DFT results

Q: What does r²SCAN give for 2H-AgGaO2 (P63/mmc)?
A: The unit cell volume is 96.22 Å³ and the number of atoms in the cell is 8.

Task: estimate the GFN1-xTB (tight binding) result for GeSi4C5 (P3m1).
Answer: cell volume V 114.8 Å³ and number of formula units Z 1

Q: What does PET-OMat-S (machine-learned potential) give for rock-salt titanium(III) nitride (Fm-3m)?
A: The cell volume is 76.99 Å³, the number of atoms in the cell is 8 and the volume per atom is 9.624 Å³.

Task: estimate the MACE-MPA-0+D3(BJ) (machine-learned potential) result for Ti4FeRu3Al8 (P-43m).
Answer: unit cell volume 224.8 Å³ and number of formula units Z 1

Task: estimate the PBEsol result for TaWMoP3 (Amm2).
Answer: conventional cell volume (Z = 2) 175.3 Å³

Q: What does r2SCAN+D3(BJ)-ATM give for Ac2Lu2Te5S (Cm)?
A: The unit cell volume (20 atoms) is 650.5 Å³.

Task: estimate the PBE0 result for LiCuO2 (Pnma).
Answer: volume of the unit cell 199.2 Å³ and number of atoms in the cell 16

Q: What does PBEsol give for Bi4Se4I3Cl (Pm)?
A: The cell volume is 375.5 Å³ and the number of atoms in the cell is 12.

Task: estimate the r²SCAN result for HfMoCSi (R3m).
Answer: unit cell volume (hexagonal axes, Z = 3) 170.7 Å³

Task: estimate the HSE06 result for Ag2PbSnS2Se2 (C2).
Answer: cell volume 430.9 Å³, number of formula units Z 2 and volume per atom 26.93 Å³

Task: estimate the LDA result for MgZnIn (F-43m).
Answer: volume of the conventional unit cell 245.4 Å³, number of formula units Z 4 and volume per atom 20.45 Å³

Task: estimate the r2SCAN+SOC result for Ag5Zn2 (I4/mmm).
Answer: cell volume V (Z = 2) 228.3 Å³

Q: What does r²SCAN give for Sc3AgN (C2/c)?
A: The unit cell volume (20 atoms) is 342.8 Å³.

Q: What does HSEsol give for Au3P2 (P-4m2)?
A: The cell volume V is 87.88 Å³ and the number of atoms in the cell is 5.

Q: What does r²SCAN give for Mg2RuBr6 (P-31m)?
A: The cell volume V (Z = 1) is 242.4 Å³ and the volume per atom is 26.93 Å³.

Task: estimate the PET-OMAD-S (machine-learned potential) result for Y3Si6N11 (P4bm).
Answer: volume of the conventional unit cell 474.0 Å³ and number of formula units Z 2

Task: estimate the r²SCAN result for Cu (Fm-3m).
Answer: volume of the conventional unit cell (4 atoms) 46.02 Å³ and volume per atom 11.51 Å³

Task: estimate the HSE06+D3 result for SiI3 (disilicon hexaiodide) (R-3) (remark: doubtful: two programs disagree under rev-vdW-DF2).
Answer: volume of the unit cell (hexagonal axes) 1090 Å³ and number of atoms in the cell 24

Task: estimate the GAM result for Pt2Mo-type MoNi2.
Answer: conventional cell volume 74.07 Å³ and number of formula units Z 2

Q: What does PBEsol give for ZnCd2Se2Te (P3m1)?
A: The unit cell volume (Z = 1) is 167.5 Å³ and the volume per atom is 27.92 Å³.

Q: What does PBEsol give for YRu2P2 (I4/mmm)?
A: The volume of the conventional unit cell (Z = 2) is 152.5 Å³.

Task: estimate the MACE-MPA-0 (machine-learned potential) result for Mg5CuO6 (P2/m).
Answer: unit cell volume (Z = 1) 116.7 Å³

Task: estimate the r2SCAN+rVV10 result for Sr4Zn3Sb8 (I-42m).
Answer: unit cell volume (Z = 2) 862.5 Å³

Q: What does MACE-MPA-0 (machine-learned potential) give for spinel CuCrTiS4 (Imma)?
A: The unit cell volume is 497.7 Å³ and the number of formula units Z is 4.